DFT results

1. ScKCs2F6 in Fm-3m: r2SCAN0 cell volume (40 atoms) 764.8 Å³, volume per atom 19.12 Å³